tetragonal Hf2N2Te (I4/mmm) by r2SCAN+rVV10 => ΔEf -1.59 eV/atom
hexagonal Mo2AlN (P6_3/mmc) by PBEsol => ΔEf -0.30 eV/atom
iodide of Millon's base (Hg2NI) by r2SCAN+D4 => ΔEf 0.21 eV/atom
monoclinic Lu2NiCoO6 (P2_1/c) by r2SCAN+U => ΔEf -2.53 eV/atom
monoclinic Cu3MgS8 (C2/m) by r2SCAN => ΔEf -0.38 eV/atom
tetragonal Nd2TiN2S2 (I4/mmm) by r2SCAN => ΔEf -2.06 eV/atom
rhombohedral NaLiCo2O4 (R-3m), 1 + 1 superlattice by PBE => ΔEf -1.40 eV/atom
rhombohedral BiAs3 (R-3m) by r2SCAN+rVV10 => ΔEf 0.01 eV/atom
tetragonal MoRhAl2 (P4/mmm) by PBEsol => ΔEf -0.50 eV/atom
rhombohedral TaW4C5 (R-3m), no spin by r2SCAN => ΔEf -0.17 eV/atom
tetragonal HgGaBSe4 (I-4) by r2SCAN+rVV10 => ΔEf -0.39 eV/atom
Rb2Se3 (Cmc21) by PET-OMAD-S (machine-learned potential) => ΔEf -0.80 eV/atom
cubic Gd3ZrAs4 (Pm-3m) by r2SCAN => ΔEf -1.60 eV/atom
rhombohedral CuNbCl6 (R3) by r2SCAN => ΔEf -1.26 eV/atom
orthorhombic RbBeP (Cmcm) by r2SCAN+rVV10 => ΔEf -0.35 eV/atom
trigonal Mg5Sb2Te2 (P-3m1) by rev-vdW-DF2 => ΔEf -0.58 eV/atom
hexagonal Li2B3C3 (P6_3/mcm) by PBE => ΔEf -0.19 eV/atom
cubic perovskite cesium lead fluoride by r2SCAN => ΔEf -2.70 eV/atom
orthorhombic antimony arsenide (Imm2) by r2SCAN+rVV10 => ΔEf 0.00 eV/atom
Mn2RhCu (I4/mmm) by r2SCAN => ΔEf -0.33 eV/atom
monoclinic K3H2(OH) (Cm) by rev-vdW-DF2 => ΔEf -0.76 eV/atom
rhombohedral Ba2AcPaO6 (R-3) by r2SCAN+rVV10 => ΔEf -3.58 eV/atom
Au2AgIn (Pmmn) by r2SCAN => ΔEf -0.16 eV/atom
hexagonal RbBr5 (P6_3/mmc) by r2SCAN+rVV10 => ΔEf -0.63 eV/atom